First-principles data

r2SCAN+rVV10 predicts that NaAs$_{4}$O$_{6}$I (P6/mmm) has a conventional cell volume of 212.6 Å³ and a number of atoms in the cell of 12.
r2SCAN meta-GGA predicts that Zr$_{5}$Tc$_{4}$ (I$\bar{4}$3m) has a cell volume V (Z = 14) of 2302 Å³.
DFT (PBE) gives MgTiO$_{3}$ (C2/c) a cell volume V of 510.2 Å³, a number of atoms in the cell of 40 and a volume per atom of 12.76 Å³.
r2SCAN+D3(BJ)-ATM+SOC predicts that PtIr3 (Cmmm) has a volume of the conventional unit cell (Z = 2) of 115.3 Å³.
r2SCAN meta-GGA predicts that AgHf$_{12}$Sn$_{3}$O$_{32}$ (P1) has a volume of the conventional unit cell (48 atoms) of 584.2 Å³ and a volume per atom of 12.17 Å³.
r2SCAN meta-GGA predicts that Ca$_{2}$Pt$_{6}$Si (C2/m) has a volume of the conventional unit cell of 317.2 Å³, a number of atoms in the cell of 18 and a volume per atom of 17.62 Å³.
SevenNet-0 (machine-learned potential) predicts that LiLa$_{2}$AuO$_{2}$Se$_{2}$ (P$\bar{4}$m2) has a unit cell volume (Z = 1) of 157.1 Å³ and a volume per atom of 19.64 Å³.
PET-OMat-S (machine-learned potential) gives Ba$_{2}$AlTaO$_{6}$ (P4/mmm) a unit cell volume (Z = 1) of 132.3 Å³.
PET-MAD-S 1.6 (machine-learned potential) gives sigma-Ta$_{2}$Al a conventional cell volume (30 atoms) of 508.7 Å³.
r2SCAN meta-GGA gives AuF (Fm$\bar{3}$m) a cell volume (Z = 4) of 123.5 Å³.
DFT (PBEsol) predicts that TiIrRuSn (I-4m2) has a unit cell volume (Z = 2) of 122.8 Å³.
HSE06 hybrid DFT predicts that In2GeTe (I-42d) has a conventional cell volume of 524.2 Å³ and a number of formula units Z of 4.